Compound; Space group; Method; Remark; Result
TiWS2Se2; P3m1, trigonal; GFN1-xTB (tight binding); doubtful: it relaxed to a cell whose proportions differ from the given one's by over 8%; unit cell volume (6 atoms) 106.1 Å³
ZnPbSiSe4; I-4, tetragonal; PET-MAD-S 1.6+D3(BJ) (machine-learned potential); -; unit cell volume (14 atoms) 398.8 Å³
SnTi4B4S; P-6m2, hexagonal; DFT (r2SCAN); -; "unit cell volume 118.3 Å³; number of atoms in the cell 10"
BiAlBa2O6; Fm-3m, cubic; MACE-MPA-0+D3(BJ) (machine-learned potential); -; "unit cell volume 551.7 Å³; number of atoms in the cell 40"
Sc4Hf3Os9; Pm-3m; DFT (r2SCAN); -; unit cell volume (16 atoms) 260.8 Å³
V12Co; R-3m; DFT (r2SCAN); -; unit cell volume (hexagonal axes, 39 atoms) 525.3 Å³
TaN; P63mc; MS2; -; "unit cell volume 51.33 Å³; number of formula units Z 2"
BaS2O6; R3; DFT (LDA); -; "unit cell volume (hexagonal axes) 446.2 Å³; number of formula units Z 3; volume per atom 16.53 Å³"
VTi3Si2Ge2; Pmmm, orthorhombic; PET-OMAD-S (machine-learned potential); -; unit cell volume (Z = 1) 115.7 Å³
AuPrTe2; Pbcm, orthorhombic; r²SCAN+rVV10; -; "unit cell volume 459.5 Å³; number of formula units Z 4"
ZrThAs; I4/mmm, tetragonal; r²SCAN+rVV10; -; unit cell volume (Z = 4) 284.4 Å³
Ni3La2Si2; P21/c, monoclinic; DFT (r2SCAN); -; "unit cell volume 519.4 Å³; number of formula units Z 4"